Calculated properties

According to r2SCAN with HSE06 band edges, an oxygen self-interstitial in hafnium titanate (P-1) (growth conditions most conducive to defect formation) has a formation energy with Fermi level at valence band top (charge +1) of 1.61 eV, a formation energy with Fermi level at valence band top (charge 0) of 2.87 eV, a formation energy with Fermi level at valence band top (charge -1) of 5.47 eV and a formation energy with Fermi level at valence band top (charge -2) of 7.20 eV. According to r²SCAN, Ba4P2S (Cmce) has a hole mass (harmonic mean over directions) of 0.630 m_e and a highest zone-centre vibration of the computed cell of 291.5 cm⁻¹. At the r²SCAN level, Al2Au3Pd3 (P-62m) shows an absorption of a small sphere in water (400 to 700 nm) of 25 μm²/μm³ and an absorption of a small sphere in water (700 to 1350 nm) of 4.8 μm²/μm³. According to r²SCAN, copper diselenite (Pbcn) has an electron mass (along b) of 12 m_e, an electron mass (along a) of 14 m_e and an electron mass (along c) of 19 m_e. At the r2SCAN+rVV10 level, the 151Eu Mössbauer spectrum of Sr2EuSe3 (P-3m1) shows an isomer shift against EuF3 (Eu) of -11.8 mm/s, a quadrupole coupling (Eu) of 1.00 mm/s, a field gradient Vzz (Eu) of 0.79 ×10²¹ V/m² and a field gradient's asymmetry (Eu) of 0.00. According to r2SCAN+rVV10, Ba6AsTe2At3 (C2/m) has a mean Bader charge (Ba) of 1.28 e, a mean Bader charge (As) of -1.98 e, a mean Bader charge (Te) of -1.52 e and a mean Bader charge (At) of -0.88 e. At the r²SCAN level, Co3CuAl4 (P4/mmm) shows a shear modulus of 110 GPa, a Young's modulus of 269 GPa, a Poisson ratio of 0.23, a density of 6.14 g/cm³, a hydrostatic bulk modulus of 165 GPa and a universal anisotropy index of 0.63. At the r²SCAN level, LuB12H12 (C2/c) shows a nearest neighbours (B–H) of 1.19 Å and a nearest neighbours (Lu–H) of 2.19 Å. According to r2SCAN+rVV10, Sc2Hf2BiSb (I4mm) has a density of states within about 0.2 eV of the Fermi level of 0.863 states/eV per atom. At the r²SCAN level, AlCuGeS4 (I-4) shows an electron density of states mass of 0.87 m_e, an effective density of conduction states at 300 K of 2e+19 per cm³, a distance to the next conduction band of 0.85 eV, a hole mass of 2.5 m_e, a hole density of states mass of 8.6 m_e and an effective density of valence states at 300 K of 6.3e+20 per cm³. At the r2SCAN+U level, CrPrTeO6 (P-31c) (remark: 4f levels left out) shows an energy above hull of 0.0 meV/atom, a density of 5.81 g/cm³, a net moment without 4f moments of 0.00 μB per formula unit and a formation energy with spin-orbit coupling of -2.353 eV/atom. According to PBEsol+DMFT, antimony incorporated on the manganese sublattice in ZnMnIn2F6 (Fm-3m) (1 out of 4) has a largest lasting moment of a d shell in the paramagnet of 4.914 μB and a largest instantaneous moment of a d shell of 4.922 μB. According to PBE0, silicon incorporated on the lanthanum sublattice next to nitrogen incorporated on the oxygen sublattice in hexagonal lanthanum(III) oxide (P-3m1) (remark: the host may rearrange around N_O(+1)) has a binding energy (positive if they attract) (N_O(+1) + Si_La(+1) → N_O–Si_La(+2)) of 0.70 eV. According to r²SCAN, Sn2PtCdO6 (Cmmm) ([001] axis strained uniaxially by +1.5%) has a lowest optical phonon at the zone centre (negative if imaginary) of 64.81 cm⁻¹. At the r²SCAN level, Sn2In2O7 (Fd-3m) shows an energy above hull of 100 meV/atom, a cohesive energy of 4.60 eV/atom, a density of 7.17 g/cm³ and a formation energy with spin-orbit coupling of -1.755 eV/atom. At the r2SCAN with HSE06 band edges level, oxygen incorporated on the phosphorus sublattice in IrSbP (P21/c) (remark: further charges may be stable) shows a transition level above valence band (+1/-1) of 0.70 eV and a transition level below conduction band (+1/-1) of 0.76 eV.